First-principles data

formula	space group	system	method	formation energy [eV per atom]
MgNi3H	Pm-3m	-	r2SCAN	-0.11
Al2Ga2PAs2Sb	Amm2	1 + 1 superlattice	PET-OMAD-S+D3(BJ) (machine-learned potential)	-0.24